Calculations on ScAlIr₂ [P4/mmm] with PET-OMAD-S (machine-learned potential) yield an isotropically averaged linear thermal expansion coefficient (TEC) at 300 K of 7.658 ppm/°C, a mode-averaged Grüneisen parameter at T = 300 K of 1.792, a heat capacity at 300 K under constant pressure of 91.96 J/(mol K) and a third-law entropy at 298.15 K of 114.80 J/(mol K). Calculations on RuRhGa₂ [P4/mmm] with DFT-r2SCAN yield an energy above the ground-state hull of 0.0 meV/atom, a cohesive energy (E_coh) of 4.93 eV per atom, a D(EF) of 0.27 per eV per atom, a γ_bare of 2.56 mJ/(mol K²) and a ρ_calc of 10.6 g/cm³. With a learned potential, harmonic, at constant volume, without any electrons' part, on a structure that the potential relaxed and DFT didn't, we obtain for TiWO₅ [P4/n] a lattice specific heat Cv at 298 K (harmonic phonons, ML potential) of 128.1 J/(mol K). Calculations on NbCoSe₂ [P4̄m2] (biaxially strained by +1.2% in the (001) plane) with PBEsol+DMFT yield a γ of 13.096 mJ/(mol K²). With DFT-r2SCAN, we obtain for VMnCoPt [Pmmm] an energy above the ground-state hull of 56 meV/atom, a cohesive energy (E_coh) of 4.99 eV per atom, a D(EF) of 0.53 per eV per atom, a γ_bare of 5.04 mJ/(mol K²), a ρ_calc of 11.19 g/cm³ and a SOC-corrected formation energy of -0.406 eV per atom. Calculations on NaInSi [P4/nmm] with PET-OMAD-S (machine-learned potential) yield a minimum optical phonon frequency ω_min at the Γ point (imaginary modes negative) of 84.77 1/cm, an isotropically averaged linear thermal expansion coefficient (TEC) at 300 K of 24.45 ppm/°C, a CTE perpendicular to c at 300 K of 25.07 ppm/°C, a linear expansion coefficient α∥c at 300 K of 23.19 ppm/°C, a mode-averaged Grüneisen parameter at T = 300 K of 1.446 and a heat capacity at 300 K under constant pressure of 73.83 J/(mol K). Calculations on Pd₂AuSn₄ [R3̄m] with DFT-r2SCAN yield an energy above the ground-state hull of 0.0 meV/atom, a cohesive energy (E_coh) of 3.86 eV per atom, a D(EF) of 0.34 per eV per atom, a γ_bare of 5.60 mJ/(mol K²), a ρ_calc of 9.55 g/cm³ and a SOC-corrected formation energy of -0.332 eV per atom. Calculations on IrRh [P6̄m2] with DFT-r2SCAN yield a minimum optical phonon frequency ω_min at the Γ point (imaginary modes negative) of 143.6 1/cm, an isotropically averaged linear thermal expansion coefficient (TEC) at 300 K of 7.484 ppm/°C, a CTE perpendicular to c at 300 K of 6.695 ppm/°C, a linear expansion coefficient α∥c at 300 K of 9.063 ppm/°C, a mode-averaged Grüneisen parameter at T = 300 K of 2.533 and a heat capacity at 300 K under constant pressure of 50.36 J/(mol K).